Calculated properties

Crystal, Symmetry, Theory, Result
zinc-blende cadmium telluride, -, r2SCAN, unit-cell volume 282.0 Å³; number of atoms in the cell 8
potassium cadmium arsenide (K4CdAs2), No. 166, PBEsol, "unit-cell volume (hexagonal axes, Z = 3) 780.0 Å³; volume per atom 37.14 Å³"
strontium zinc oxide (Sr2ZnO3), No. 62, MACE-MPA-0+D3(BJ) (machine-learned potential), unit-cell volume (Z = 4) 352.8 Å³
TlAgTe, Pnma, r2SCAN+rVV10, unit-cell volume 332.3 Å³; number of atoms in the cell 12; volume per atom 27.69 Å³
Zn6HgCdTeSe7, No. 8, r2SCAN, unit-cell volume 800.1 Å³; number of formula units Z 2
alpha-magnesium bismuthide, -, PET-OMat-S+D3(BJ) (machine-learned potential), unit-cell volume 136.2 Å³; number of atoms in the cell 5; volume per atom 27.24 Å³
sodium tantalum boride (Na4Ta3B8), No. 164, r2SCAN, unit-cell volume (Z = 1) 198.9 Å³; volume per atom 13.26 Å³
Sc2SiS, No. 166, PBEsol, unit-cell volume (hexagonal axes) 220.2 Å³; number of formula units Z 3
lithium silver germanide (Li3Ag2Ge3), No. 224, r2SCAN, unit-cell volume (16 atoms) 259.5 Å³
wurtzite indium nitride, -, PBEsol+D3(BJ), unit-cell volume (4 atoms) 62.14 Å³
La6AlTe2, P-62m, r2SCAN, unit-cell volume (9 atoms) 292.9 Å³; volume per atom 32.55 Å³
TiFe2BiLa2Ca2CsO12, No. 2, r2SCAN, unit-cell volume (42 atoms) 618.2 Å³; volume per atom 14.72 Å³
BiCa4Te2I, No. 139, PET-OMat-S (machine-learned potential), unit-cell volume (Z = 2) 543.2 Å³; volume per atom 33.95 Å³
lanthanum tin telluride (La2SnTe), No. 123, r2SCAN+rVV10, unit-cell volume 138.3 Å³; number of formula units Z 1
Rh2Co, C2/m, BEEF-vdW, unit-cell volume 161.3 Å³; number of atoms in the cell 12
In3AgAs2Te2, No. 26, r2SCAN+rVV10, unit-cell volume (16 atoms) 491.0 Å³; volume per atom 30.69 Å³
intermetallic Mg3Ni2In2, No. 166, PBEsol, unit-cell volume (hexagonal axes) 364.3 Å³; number of atoms in the cell 21
InSr2SbO6, No. 14, PBE, unit-cell volume (20 atoms) 277.2 Å³; volume per atom 13.86 Å³
GdS2H, No. 14, r2SCAN+rVV10, unit-cell volume (Z = 4) 314.7 Å³; volume per atom 19.67 Å³
Sr2Mg3S5, Cmc21, r2SCAN, unit-cell volume (Z = 16) 3907 Å³
Ba2CaMoO6, C2/m, r2SCAN+U, unit-cell volume (Z = 2) 295.4 Å³
intermetallic LaIrGa3, No. 107, LDA, unit-cell volume (Z = 2) 189.4 Å³
NaTa3O5F, Immm, r2SCAN, unit-cell volume 473.6 Å³; number of atoms in the cell 40
Si3CON2, No. 26, r2SCAN, unit-cell volume (Z = 2) 151.2 Å³
Zn2FeMnY4C2, No. 139, PET-OMat-S (machine-learned potential), unit-cell volume (Z = 2) 363.9 Å³
strontium ruthenium rhodium phosphide (SrRuRhP2), No. 119, SevenNet-l3i5 (machine-learned potential), unit-cell volume (Z = 2) 186.9 Å³
indium magnesium titanium chloride (InMgTiCl6), No. 149, SevenNet-l3i5 (machine-learned potential), unit-cell volume (Z = 1) 251.6 Å³
strontium rhenium rhodium silicide (SrReRhSi2), No. 129, r2SCAN, unit-cell volume (10 atoms) 181.6 Å³
Ti2HfSb, P4/mmm, optB88-vdW, unit-cell volume 77.92 Å³; number of formula units Z 1
barium cobalt vanadium oxide (Ba2CoVO6), No. 164, PBE+U, unit-cell volume (Z = 1) 138.2 Å³
Zr4PdAg3, P4/mmm, PBEsol, unit-cell volume 149.0 Å³; number of atoms in the cell 8
barium manganese zirconium oxide (Ba8MnZr7O24), No. 221, r2SCAN0, unit-cell volume 572.0 Å³; number of atoms in the cell 40; volume per atom 14.30 Å³